Crystal & Space group & Method & Wavenumber of the most intense infrared band [cm⁻¹] & Intensity of the strongest infrared line [km/mol] & Total intensity of the IR-active modes [km/mol] & Highest polar longitudinal optical phonon frequency [cm⁻¹] & observed \\
\hline
tetragonal Zr3TiO8 & I-42m, tetragonal & DFT-r2SCAN & 522 & 5728 & 16266 & 799 & - \\
trigonal Y6FeSi2S14 & P3, trigonal & r2SCAN and HSE06 & 505 & 1877 & 12000 & 578 & - \\
monoclinic Tl2ZrS3 & P21/m, monoclinic & r2SCAN+rVV10 and r2SCAN & 153 & 1372 & 3706 & 345 & - \\
tetragonal C2H3InO5 & I-42d, tetragonal & r2SCAN+rVV10 and r2SCAN & 1574 & 1118 & 5391 & 3627 & - \\
tetragonal MgGaAlO4 & P4122, tetragonal & DFT-r2SCAN & 464 & 1160 & 4796 & 808 & - \\
monoclinic NH4FePO4·H2O & Pc, monoclinic & r2SCAN+U+rVV10 and HSE06 & 2982 & 1698 & 12725 & 3568 & - \\
tetragonal Ag2CdSiS4 & I-42m, tetragonal & DFT-r2SCAN & 474 & 1307 & 2576 & 532 & - \\
trigonal CaMn(PO4)2 & P-3, trigonal & r2SCAN+U and HSE06 & 948 & 6802 & 12833 & 1189 & - \\
6H-SiC & P63mc & DFT-r2SCAN & 800 & 1694 & 2584 & 978 & SiC (β, F-43m): zone-centre LO phonon 970 cm⁻¹ \\
rhombohedral LaRh(BO3)2 & R-3, rhombohedral & DFT-r2SCAN & 1209 & 6625 & 9425 & 1341 & - \\
MnCr2GeSe6 & R3 & r2SCAN+U and HSE06 & 258 & 722 & 2674 & 272 & - \\
tetragonal Mn2ZrF8 & I-4, tetragonal & r2SCAN+U and HSE06 & 500 & 1370 & 3685 & 625 & - \\
monoclinic Cu2As4S3Cl2 & P21/m, monoclinic & r2SCAN+rVV10 and r2SCAN & 169 & 239 & 967 & 377 & - \\
SrGa2O4 & P21/c & DFT-r2SCAN & 508 & 440 & 3765 & 783 & - \\
monoclinic BiMgF5 & C2/c, monoclinic & DFT-r2SCAN & 458 & 757 & 2476 & 616 & - \\
hexagonal CuAuGa2O4 & P-6m2, hexagonal & DFT-r2SCAN & 382 & 2109 & 4516 & 757 & - \\
orthorhombic Ta2Pt3Se8 & Pbam, orthorhombic & DFT-r2SCAN & 205 & 235 & 613 & 262 & - \\
monoclinic Sb4O5Cl2 & P21/c, monoclinic & r2SCAN+rVV10 and r2SCAN & 471 & 1956 & 10095 & 880 & - \\
chalcopyrite LiInSe2 & I-42d, tetragonal & r2SCAN+rVV10 and r2SCAN & 340 & 361 & 909 & 369 & - \\